{"compound": "CoIrTa₁₀", "space_group": "C2/m", "method": "rev-vdW-DF2", "remark": "another spin order may be lower", "magnetic moment per formula unit [μB]": 0.59}
{"compound": "Co₅Cu", "space_group": "P-62m", "method": "PBEsol", "remark": "another spin order may be lower", "magnetic moment per formula unit [μB]": 8.17}
{"compound": "ClNa₅O₂", "space_group": "Cmmm", "method": "r2SCAN+rVV10", "magnetic moment per formula unit [μB]": 0.00}
{"compound": "RuCo2NiAl4", "space_group": "P4/mmm", "method": "PBEsol", "magnetic moment per formula unit [μB]": 0.00}
{"compound": "Co₃MnSe₄", "space_group": "P2/m", "method": "r2SCAN+rVV10", "remark": "the magnetic order is undecided", "magnetic moment per formula unit [μB]": 4.0}
{"compound": "FeO₃Pb", "space_group": "Pnma", "method": "r2SCAN+U", "magnetic moment per formula unit [μB]": 0.00}
{"compound": "aluminum oxyfluoride", "space_group": "R3m", "method": "r2SCAN", "magnetic moment per formula unit [μB]": 0.00}
{"compound": "Mn13ZnSi21P", "space_group": "C2", "method": "r2SCAN", "magnetic moment per formula unit [μB]": 0.00}
{"compound": "Ac₂IrN₃", "space_group": "Immm", "method": "r2SCAN+rVV10", "magnetic moment per formula unit [μB]": 0.00}
{"compound": "Cu₂O₄SnZn", "space_group": "P-3m1", "method": "PBEsol", "magnetic moment per formula unit [μB]": 0.02}
{"compound": "FeSn₄Y₂", "space_group": "Amm2", "method": "r2SCAN", "magnetic moment per formula unit [μB]": 0.00}
{"compound": "Fe2Pd", "space_group": "P-3m1", "method": "PBEsol", "remark": "another spin order may be lower", "magnetic moment per formula unit [μB]": 5.95}
{"compound": "Al₃Fe₃O₄Te₄", "space_group": "R3m", "method": "PBEsol", "remark": "another spin order may be lower", "magnetic moment per formula unit [μB]": 9.88}
{"compound": "MoCu2Al", "space_group": "P63/mmc", "method": "LDA (VWN)", "magnetic moment per formula unit [μB]": 0.13}
{"compound": "RbK2PuI6", "space_group": "R3", "method": "r2SCAN+rVV10", "magnetic moment per formula unit [μB]": 5.0}
{"compound": "La₂P₄Pd₃", "space_group": "P-4m2", "method": "r2SCAN", "magnetic moment per formula unit [μB]": 0.00}
{"compound": "SrAl2NF5", "space_group": "Immm", "method": "r2SCAN", "magnetic moment per formula unit [μB]": 0.00}
{"compound": "Fe8C", "space_group": "I4/mmm", "method": "r2SCAN", "magnetic moment per formula unit [μB]": 20.15}
{"compound": "AsLi₈O₁₂SbV₂", "space_group": "C2", "method": "PBE", "remark": "not the ground state", "magnetic moment per formula unit [μB]": 4.00}
{"compound": "calcium borohydride", "space_group": "I4/m", "method": "r2SCAN", "magnetic moment per formula unit [μB]": 0.00}
{"compound": "MnCu2Al3", "space_group": "Cmmm", "method": "r2SCAN", "magnetic moment per formula unit [μB]": 0.00}
{"compound": "ZnBeSiO4", "space_group": "R3", "method": "r2SCAN", "magnetic moment per formula unit [μB]": 0.00}
{"compound": "Cs3GeTe3", "space_group": "C2/m", "method": "PBE", "magnetic moment per formula unit [μB]": 0.00}
{"compound": "AgFeRh4Al2", "space_group": "P4/mmm", "method": "LDA", "remark": "another spin order may be lower", "magnetic moment per formula unit [μB]": 4.38}
{"compound": "IrPd₂Zn₃", "space_group": "Cmmm", "method": "r2SCAN", "magnetic moment per formula unit [μB]": 0.00}
{"compound": "Ca3Pb2Bi2O12", "space_group": "P1", "method": "r2SCAN+rVV10", "magnetic moment per formula unit [μB]": 0.00}
{"compound": "hexagonal Sn₅Ti₆", "method": "r2SCAN", "remark": "the magnetic order is undecided", "magnetic moment per formula unit [μB]": 0.00}
{"compound": "Cs2VMnF6", "space_group": "Fm-3m", "method": "PBEsol", "magnetic moment per formula unit [μB]": 2.0}
{"compound": "Ga₂PtSc", "space_group": "Cmcm", "method": "r2SCAN", "magnetic moment per formula unit [μB]": 0.00}
{"compound": "GaMnNiRu", "space_group": "I-4m2", "method": "r2SCAN+rVV10", "remark": "another spin order may be lower", "magnetic moment per formula unit [μB]": 4.10}
{"compound": "Ba₂O₆ScW", "space_group": "Fm-3m", "method": "PBE", "magnetic moment per formula unit [μB]": 0.00}
{"compound": "copper metasilicate", "space_group": "P4/mbm", "method": "r2SCAN+U+rVV10", "magnetic moment per formula unit [μB]": 0.00}